First-principles data

compound, symmetry, functional, modulus of the Pa atomic spin moment with SO coupling [μ_B]
K4La3PaS8, R-3m, r²SCAN+rVV10, 1.06